First-principles data

## Sc3Ni6Ga2 (Im-3m)
r²SCAN results
interband ε2 (0.5 eV): 103
interband ε2 (0.75 eV): 65
interband ε2 (1 eV): 30
interband ε2 (1.25 eV): 27
interband ε2 (1.5 eV): 33
interband ε2 (2 eV): 26

## Y2Pt4CuAs3 (P-4m2)
r²SCAN results
interband ε2 (0.5 eV): 75
interband ε2 (0.75 eV): 39
interband ε2 (1 eV): 19
interband ε2 (1.25 eV): 17
interband ε2 (1.5 eV): 18
interband ε2 (2 eV): 16

## Zr3Zn5 (Amm2)
r²SCAN results
interband ε2 (3 eV): 17
interband ε2 (5 eV): 7.9

## Ni4FeS4 (I-42m)
r²SCAN results
interband ε2 (3 eV): 5.2
interband ε2 (5 eV): 3.7

## Ru3PdAl4 (Pmmm)
r²SCAN results
interband ε2 (0.5 eV): 48
interband ε2 (0.75 eV): 32
interband ε2 (1 eV): 18
interband ε2 (1.25 eV): 11
interband ε2 (1.5 eV): 8.9
interband ε2 (2 eV): 12

## YZrNi2P2 (P63/mmc)
r²SCAN results
interband ε2 (3 eV): 11
interband ε2 (5 eV): 10

## Bi3S4 (R-3m)
r2SCAN+rVV10 results
interband ε2 (0.5 eV): 54
interband ε2 (0.75 eV): 15
interband ε2 (1 eV): 11
interband ε2 (1.25 eV): 9.9
interband ε2 (1.5 eV): 7.0
interband ε2 (2 eV): 4.5

## CaMg2 (I4/mmm)
r²SCAN results
interband ε2 (3 eV): 3.3
interband ε2 (5 eV): 2.0

## CaAu2Zn3 (P6/mmm)
r²SCAN results
interband ε2 (3 eV): 6.4
interband ε2 (5 eV): 6.0

## La2RhPd3Ga4 (P-4m2)
r²SCAN results
interband ε2 (3 eV): 8.1
interband ε2 (5 eV): 6.3

## TiRh6Ir (Fm-3m)
r²SCAN results
interband ε2 (0.5 eV): 132
interband ε2 (0.75 eV): 87
interband ε2 (1 eV): 66
interband ε2 (1.25 eV): 62
interband ε2 (1.5 eV): 53
interband ε2 (2 eV): 33

## Mg2Rh6C (Fm-3m)
r²SCAN results
interband ε2 (0.5 eV): 119
interband ε2 (0.75 eV): 96
interband ε2 (1 eV): 63
interband ε2 (1.25 eV): 33
interband ε2 (1.5 eV): 24
interband ε2 (2 eV): 12

## Ca2Au7 (Cmcm)
r²SCAN results
interband ε2 (3 eV): 7.2
interband ε2 (5 eV): 4.7

## Cu2Au2Zn3 (R-3m)
r²SCAN results
interband ε2 (3 eV): 10
interband ε2 (5 eV): 4.8

## NiPd2As4 (C2/m)
r²SCAN results
interband ε2 (3 eV): 17
interband ε2 (5 eV): 7.0

## Ba3Cu4As4 (C2/m)
r²SCAN results
interband ε2 (0.5 eV): 3.6
interband ε2 (0.75 eV): 8.3
interband ε2 (1 eV): 7.8
interband ε2 (1.25 eV): 11
interband ε2 (1.5 eV): 10
interband ε2 (2 eV): 14

## LaY2Cu (P4mm)
r²SCAN results
interband ε2 (0.5 eV): 53
interband ε2 (0.75 eV): 48
interband ε2 (1 eV): 43
interband ε2 (1.25 eV): 30
interband ε2 (1.5 eV): 22
interband ε2 (2 eV): 14

## Mg2Zr2Ag (I4/mmm)
r²SCAN results
interband ε2 (3 eV): 12
interband ε2 (5 eV): 5.9

## PdGeAs4 (P2_1/c)
r²SCAN results
interband ε2 (0.5 eV): 25
interband ε2 (0.75 eV): 33
interband ε2 (1 eV): 34
interband ε2 (1.25 eV): 33
interband ε2 (1.5 eV): 34
interband ε2 (2 eV): 30

## SrPdAl (P4/nmm)
r²SCAN results
interband ε2 (3 eV): 4.9
interband ε2 (5 eV): 3.3

## La2Ir5Si4 (Fmmm)
r²SCAN results
interband ε2 (3 eV): 11
interband ε2 (5 eV): 8.8

## TiPt6In (P4/mmm)
r²SCAN results
interband ε2 (3 eV): 21
interband ε2 (5 eV): 5.7

## FeCu5Ga2 (P4/mmm)
r²SCAN results
interband ε2 (0.5 eV): 30
interband ε2 (0.75 eV): 26
interband ε2 (1 eV): 24
interband ε2 (1.25 eV): 28
interband ε2 (1.5 eV): 26
interband ε2 (2 eV): 16

## YTiNi2 (P4/mmm)
r²SCAN results
interband ε2 (0.5 eV): 59
interband ε2 (0.75 eV): 30
interband ε2 (1 eV): 26
interband ε2 (1.25 eV): 25
interband ε2 (1.5 eV): 22
interband ε2 (2 eV): 18